DFT-r2SCAN predicts that Mg2NiCu4Zn (P4/mmm) has a quadrupole coupling size (Cu) of 11.5 MHz, a highest NQR line (Cu) of 5.78 MHz, a field gradient Vzz (Zn) of -1.06 ×10²¹ V/m², a field gradient's asymmetry (Zn) of 0.00, a quadrupole coupling size (Zn) of 3.13 MHz and a highest NQR line (Zn) of 0.940 MHz.
DFT-r2SCAN predicts that monoclinic La8Ag2Al (C2/m) has an interband ε2 (3 eV) of 8.8 and an interband ε2 (5 eV) of 3.6.
MACE-MPA-0 (machine-learned potential) predicts that tetragonal RhCo3Ni2Ga6 (I4/mmm) has a bulk modulus of 166 GPa.
DFT (LDA) predicts that rhombohedral zinc telluride (R-3m) has a mean electron effective mass of 0.12 electron masses. When ZnTe (phase not stated) is measured, the electron mass is 0.122 m_e (3.5 K, cyclotron resonance).